Crystal  Space group  Functional  Result
tetragonal silver indium selenide  -  GGA-PBEsol  volume of the unit cell (16 atoms) 436.6 Å³
Cd3SeTe2  P-3m1, No. 164  LDA  volume of the unit cell (Z = 1) 149.9 Å³
Ga2SO2F4(SO4)2  P1  r2SCAN+rVV10  cell volume V 239.0 Å³; number of formula units Z 1
SiPb  I-4m2, No. 119  GGA-PBE  cell volume V (4 atoms) 98.81 Å³
AlScO3  C2/m, No. 12  GGA-PBE  unit cell volume 213.4 Å³; number of formula units Z 4; volume per atom 10.67 Å³
HfGe3O8  Cmmm  GGA-PBE  unit-cell volume 258.7 Å³; number of atoms in the cell 24
TiMo5PtAl  Pmm2, No. 25  r2SCAN+SOC  volume of the conventional unit cell 123.1 Å³; number of atoms in the cell 8
Na2InSn  Pmmm  r2SCAN+rVV10  volume of the conventional unit cell (Z = 1) 101.3 Å³
CrB-type HfNi  -  GGA-PBEsol  volume of the conventional unit cell 125.0 Å³; number of formula units Z 4; volume per atom 15.63 Å³
Na3Cr2PaS6  C2/m, No. 12  r²SCAN  unit cell volume (24 atoms) 481.7 Å³
TiTa7  P4/mmm  r²SCAN  unit cell volume 143.9 Å³; number of atoms in the cell 8; volume per atom 17.98 Å³
HfWTe2  P2_1/m, No. 11  vdW-DF3-opt2  volume of the conventional unit cell (8 atoms) 198.4 Å³